tetragonal intermetallic Mo3Ru (P4/mmm) / PBEsol / conventional cell volume 59.70 Å³ / number of atoms in the cell 4
tetragonal intermetallic Ta2CrCu (P4/mmm) / OFR2 / cell volume (Z = 1) 58.29 Å³
CaLaCo2Al4 (P21/m) / PBEsol / conventional cell volume (16 atoms) 289.3 Å³
rhombohedral Hg2SSe (R-3m) / SevenNet-0 (machine-learned potential) / cell volume V (hexagonal axes) 279.6 Å³ / number of formula units Z 3
trigonal MoZrSeTe3 (P3m1) / rVV10 / cell volume V 332.1 Å³ / number of atoms in the cell 12
rhombohedral Ba3ZnO4 (barium zinc oxide) (R-3c) / r²SCAN+rVV10 / unit cell volume (hexagonal axes) 880.8 Å³ / number of atoms in the cell 48 / volume per atom 18.35 Å³
tetragonal intermetallic ZrPdAg2 (I4/mmm) / MS2 / unit cell volume 137.4 Å³ / number of formula units Z 2
monoclinic Te2PtS6 (C2/m) / PET-OMat-S+D3(BJ) (machine-learned potential) / volume of the conventional unit cell 409.4 Å³ / number of formula units Z 2 / volume per atom 22.75 Å³